Calculated properties

Q: What does BEEF-vdW give for Au2AgZn (C2/m)?
A: The volume of the conventional unit cell (Z = 2) is 142.3 Å³.